compound & symmetry & theory & volume per atom [Å³ per atom] \\
\hline
Sr$_{2}$MoO$_{4}$ & Immm, orthorhombic & r²SCAN+U & 14 \\